## Rh₃Na₃GeO₈ in R-3m
r²SCAN results
hole effective mass m_h* in the (001) plane: 2.7 m0
c-axis hole mass m_h,c: 6.2 m0

## Sr₂ZnSe₃O₉ in P-1
r2SCAN shifted to the HSE06 gap results
principal refractive index at 589 nm (47° from a): 1.82
n(589 nm) at 38° from the b axis: 1.84
n at 589 nm along the indicatrix axis 46° from the crystallographic c axis: 1.87

## RuNi₂U in P4/mmm
r²SCAN results
size of the Ru NMR quadrupolar coupling C_Q: 147 MHz
highest nuclear quadrupole resonance frequency of ruthenium: 44.2 MHz

## Cu₂ScSi₂ in I4/mmm
r²SCAN results
average volume of scandium atoms by Bader partitioning: 11.3 Å3
average volume of copper atoms by Bader partitioning: 13.5 Å3
average volume of silicon atoms by Bader partitioning: 17.1 Å3

## luzonite-type In₀.₂₅Ga₀.₇₅As
HSE06 results
calculated direct gap E_g^dir: 1.00 eV
measured: In0.25Ga0.75As (alloy, F-43m): band gap 1.18 eV (film, strained on GaAs, optical measurement)

## MnNiMg₃₀O₃₂ in P4/mmm
r2SCAN+U shifted to the HSE06 gap results
optical absorption edge at 1 μm⁻¹ (direct transitions only): 4.25 eV
calculated excess of the optical onset over the energy gap: 0.04 eV
optical absorption edge at 10 μm⁻¹ (direct transitions only): 6.99 eV
α_dir(589 nm): 0.00 per μm
theoretical maximum power conversion efficiency of a 0.5 μm thick solar cell from direct absorption: 0.0 %

## FeGaGe in Fddd
HSE12s results
magnetic moment: 0.74 μB per atom

## Zn₂Y in Fd-3m
r²SCAN results
CIELAB lightness: 83
a* value: -3
yellowness (b*): 18
C*_ab: 18

## Zn₅NiZr₆ in Immm
r²SCAN results
volume per atom: 18.1 Å³/atom

## Cs2Mg2InCl7 in I4/mmm
r2SCAN+rVV10 results
E above hull: 42 meV per atom
atomization energy per atom: 3.51 eV atom⁻¹
ρ: 3.37 g/cm³

## ZnPt₂Au in I-4m2
r²SCAN results
electronic DOS in a window of about ±0.2 eV centered on the Fermi energy: 0.525 states/eV per atom
average v_F: 4.774 10⁵ m/s

## Ga₂ZnTeS₃ in P1
r²SCAN results
incompressibility: 48 GPa

## LaCoAs in I41md, on the lattice of LaRhAs
r²SCAN results
remark: without LO-TO splitting
highest optical phonon frequency at Γ: 230 cm-1

## Fe2Al3Si3 in P21/c, neutral Si vacancy, site 4e at 0.18 0.62 0.65, Si-rich
r²SCAN results
defect formation energy (no ionic relaxation): 1.71 eV
change in net magnetic moment: 0.0 μ_B

## T′-La2CuO4 in I4/mmm, C substituting for O (6-fold site), 1 in 20
r²SCAN results
electronic DOS in a window of about ±0.4 eV centered on the Fermi energy: 0.207 states/eV per atom

## Ta3Al3Bi4 in P21/c
r2SCAN+rVV10 results
volume per atom: 24.8 Å³/atom

## ordered zinc-blende Si₀.₅Ge₀.₅, interstitial chromium (Crᵢ) diffusion, singly positive, unpaired electrons: 5
r²SCAN results
E_m (3D): 0.62 eV

## Ta₂ScSr₃O₉ in P-3m1, point defect Ba_Sr (site 2 of 2), on 1 of 6 sublattice sites
r²SCAN results
unit-cell edge length a: 5.734 Å
unit-cell parameter c: 7.022 Å
average distance from the dopant site to its 12 nearest neighbors: 2.891 Å
relative change in mean atomic volume: 0.875 %

## Zn₃CaRb₂F₁₂ in R-3m
r²SCAN results
electric field gradient V_zz at Rb: -0.16 ×10²¹ V/m²
η_Q(Rb): 0.00
size of the Rb NMR quadrupolar coupling C_Q: 0.527 MHz
highest nuclear quadrupole resonance frequency of rubidium: 0.263 MHz
electric field gradient V_zz at Ca: 4.77 ×10²¹ V/m²
η_Q(Ca): 0.00

## SnInAu₃ in Pmmn
r²SCAN results
interband contribution to ε_2 at 0.5 eV: 118
interband contribution to ε_2 at 0.75 eV: 83
interband contribution to ε_2 at 1 eV: 54
interband contribution to ε_2 at 1.25 eV: 37
interband contribution to ε_2 at 1.5 eV: 27
interband contribution to ε_2 at 2 eV: 17

## MnGeO in Imm2
r²SCAN results
volume per atom: 14.2 Å³/atom

## GaIn₂Mg₃Ba₃ in P-62m
r2SCAN+SOC results
calculated VBM–CBM gap: 0.00 eV

## Pd₂MnZn₂O₈ in C2/m
r²SCAN results
AFM ordering temperature (T_N): 6.8 K
magnetic transition temperature (MFA): 16 K
θ_CW: 5.3 K

## BaMg3Si4O12 in C2
r²SCAN results
formation energy from the elements: -3.04 eV atom⁻¹